First-principles data

compound  space group  theory  result
orthorhombic AlZr2  Cmcm  r2SCAN  nearest neighbours (Zr–Al) 2.98 Å
triclinic CrSiTeO7  P-1  r2SCAN+rVV10  formation energy -1.95 eV/atom